Computed values

Formula, Symmetry, System, Theory, Remark, Electronic density of states near the Fermi level (within about 0.4 eV) [states/eV per atom], Near-E_F spin polarization [%], Total magnetization of the cell [μ_B], Highest spin magnetic moment among all atomic sites [μ_B]
cubic triiron aluminide (Fe₃Al), "Fm-3m, #225", "Mo_Al defect, site fraction 1/8", DFT (LDA), doubtful, 1.110, -16.51, 44.41, 2.435